DFT results

formula, space group, system, method, result, measured
ullmannite-type PdSbS, -, -, DFT (r2SCAN), highest phonon frequency 296 cm-1; mean phonon frequency 165 cm-1; Debye temperature of the mean phonon frequency 317 K; widest phonon gap 44 cm-1; zero point energy 30.7 meV/atom; isochoric specific heat at 298 K 0.271 J/(g K), -
ZnPo, "F-43m, cubic", -, hybrid DFT (HSE06), calculated least direct gap 0.42 eV; calculated band gap with spin-orbit coupling 0.00 eV; density 7.10 g/cm³; energy above competing phases -366 meV/atom, density = 7.2 g/cm³ (sphalerite)
La2Rh3PtGa4, P-4m2, -, DFT (r2SCAN), mean interband ε2 from 800 to 2500 nm 43, -
Tl4RhSbCl12, P4/mmm, -, r2SCAN+rVV10, electron mass (in the ab plane) 0.79 m_e; electron mass (along c) 1.1 m_e, -
Fe4Co3, "R-3m, rhombohedral", -, DFT (r2SCAN), mean energy of a set of vacancies 1.83 eV, -
bismuth metasilicate (100) [Cmc21]/strontium orthotitanate (001) [I4/mmm] interface, -, -, r2SCAN+rVV10, work of separation 1.56 J/m²; shortest distance across 2.14 Å, -
BaAgP3O9, "P212121, orthorhombic", -, DFT (r2SCAN), elastic constant (C44) 23.3 GPa; elastic constant (C55) 15.5 GPa; elastic constant (C66) 23.4 GPa, -
Hf3SnN2, "P63/mmc, hexagonal", -, DFT (r2SCAN), formation energy -1.36 eV per atom, -
Ba3Pt7Ag2, "R-3m, rhombohedral", -, DFT (r2SCAN), width of hyperbolic range 0.00 eV; mean interband ε2 from 800 to 2500 nm 22, -
Li4Sn2Se3STe2, "P1, triclinic", -, DFT (r2SCAN), transverse speed of sound in a polycrystal 1.748 km/s; elastic Debye temperature 192.9 K, -
Pb3Sb4O9, "R3, rhombohedral", temperature: 300, DFT (r2SCAN), lattice thermal conductivity along c at 300 K by the Boltzmann equation in r2SCAN 0.51 W/(m K), -
Fe5B6 (131), "Cmmm, orthorhombic", "B-terminated, with Fe2B2 beneath", DFT (r2SCAN), work function 4.98 eV, -
KBaFeO3, "Cmce, orthorhombic", -, DFT (r2SCAN), mean field temperature 826 K; Curie Weiss temperature -826 K; magnon bandwidth 90 meV; fastest magnon speed 39 km/s, -
ordered Hg0.5Zn0.5S, "Pna21, orthorhombic", -, DFT (r2SCAN), highest polar longitudinal frequency 329 cm-1, -
HfRhAu2, "P4/mmm, tetragonal", -, DFT (r2SCAN), density 16.54 g/cm³; mean distance to the nearest neighbour 2.868 Å; lattice constant a 4.055 Å; lattice constant c 4.124 Å; mean distance from the Hf site to its 12 nearest neighbours 2.884 Å, -
CeGaBr, P-3m1, -, r2SCAN+rVV10, distance to the next valence band of its spin 0.11 eV, -
BaLaIn2, "P4/mmm, tetragonal", -, DFT (r2SCAN), states at the Fermi level 0.54 per eV per atom, -
Mn2VSe6, "C2/m, monoclinic", -, r2SCAN+rVV10, elastic constant (C46) 12.2 GPa, -
Sc2SSe2, "R-3m, rhombohedral", -, DFT (r2SCAN), hole mass (harmonic mean over directions) 0.721 m_e, -
Mg2CoCr3S8, "R-3m, rhombohedral", temp. 300 K, DFT (r2SCAN), median free path (heat carriers) 140 nm; median speed (heat carriers) 3.4 km/s; median lifetime (heat carriers) 33 ps, -
Ba2MnO4, "I4/mmm, tetragonal", -, hybrid DFT (HSE06), calculated band gap 1.73 eV, -
CoSb2F12, "P-1, triclinic", -, r2SCAN+U+rVV10, energy above hull 0.0 meV/atom; density 4.59 g/cm³; formation energy with spin-orbit coupling -2.451 eV/atom, -
KVO2(SO4), P212121, -, DFT (r2SCAN), mean phonon frequency (K) 106 cm-1; mean phonon frequency (V) 374 cm-1; mean phonon frequency (S) 668 cm-1; mean phonon frequency (O) 486 cm-1, -
Na5OI2Br, "Immm, orthorhombic", -, hybrid DFT (HSE06), calculated band gap 3.55 eV, -